r²SCAN+SOC predicts that Rb₂CrCl₂Br₂ in I4/mmm (remark: another spin order may be lower) has a net moment of 4.00 μB/formula unit.

HSEsol predicts that rock-salt barium sulphide in Fm3̄m has a magnetic moment of 0.00 μB per formula unit.

HSE06 hybrid DFT predicts that CeCuGeH in P3̄m1 has a total magnetic moment of 0.09 μB per formula unit.

r2SCAN meta-GGA gives Mn₂Fe₂Nb₂O₉ in P3̄c1 (remark: another spin order may be lower) a magnetic moment of 18.0 μB per formula unit.

r2SCAN meta-GGA gives Cr₃CoPd₁₂ in P4/mmm a magnetic moment per formula unit of 0.00 μB.

r2SCAN meta-GGA predicts that MoFe₂B₄ in Immm has a magnetic moment of 0.00 μB per formula unit.

DFT (PBE) predicts that VCu2Sn in Ama2 (remark: another spin order may be lower) has a net magnetic moment of 0.68 μB per formula unit.

r²SCAN+rVV10 gives Rb2AsTe2 in P-1 a net magnetic moment of 0.00 μB per formula unit.